First-principles data

r²SCAN predicts that BaY2PtO5 (P4/mbm) has a constant-volume heat capacity (Cv, 50 K) of 41.4 J/(mol K), a constant-volume heat capacity (Cv, 100 K) of 99.0 J/(mol K), a constant-volume heat capacity (Cv, 200 K) of 159.3 J/(mol K), a constant-volume heat capacity (Cv, 298 K) of 186.3 J/(mol K), a constant-volume heat capacity (Cv, 600 K) of 213.3 J/(mol K) and a constant-volume heat capacity (Cv, 1000 K) of 220.5 J/(mol K).

r²SCAN gives KH3Cl4 (R-3c, no. 167) a constant-volume heat capacity (Cv, 50 K) of 73.6 J/(mol K), a constant-volume heat capacity (Cv, 100 K) of 106.4 J/(mol K), a constant-volume heat capacity (Cv, 200 K) of 132.8 J/(mol K), a constant-volume heat capacity (Cv, 298 K) of 149.6 J/(mol K), a constant-volume heat capacity (Cv, 600 K) of 170.4 J/(mol K) and a constant-volume heat capacity (Cv, 1000 K) of 183.2 J/(mol K).